monoclinic SrBaGe2Se4 (#10) by GGA-PBEsol -> volume of the conventional unit cell 216.6 Å³, number of atoms in the cell 8
schmitterite (UTeO5) (Pbcm) by HSE06+D3 -> volume of the conventional unit cell 416.4 Å³, number of formula units Z 4
rhombohedral HgCaH3 (#161) by r²SCAN -> volume of the conventional unit cell (hexagonal axes) 434.0 Å³, number of formula units Z 6
rhombohedral Sn3Tl3Sr2BaH3 (#146) by r²SCAN -> volume of the conventional unit cell (hexagonal axes, 36 atoms) 944.9 Å³, volume per atom 26.25 Å³
tetragonal WVTi (#107) by GGA-PBEsol -> volume of the conventional unit cell 89.44 Å³, number of atoms in the cell 6
Li3Fe4NbO8 (C2/m) by PBE+U -> volume of the conventional unit cell (32 atoms) 326.7 Å³
trigonal PbAgLiCl6 (#163) by r2SCAN+rVV10 -> volume of the conventional unit cell (18 atoms) 424.3 Å³
CaY3In8 (R3m) by r²SCAN -> volume of the conventional unit cell (hexagonal axes) 916.8 Å³, number of formula units Z 3
monoclinic ZnNa2GeS3Te (#8) by HSE -> volume of the conventional unit cell 389.8 Å³, number of formula units Z 2
monoclinic OsV10 (#12) by r2SCAN+rVV10 -> volume of the conventional unit cell 289.2 Å³, number of formula units Z 2, volume per atom 13.14 Å³
TaV4Si3 (I4/mcm) by r²SCAN -> volume of the conventional unit cell 436.5 Å³, number of atoms in the cell 32
MnPdAs (P-62m) by r2SCAN+rVV10 -> volume of the conventional unit cell 143.4 Å³, number of formula units Z 3, volume per atom 15.93 Å³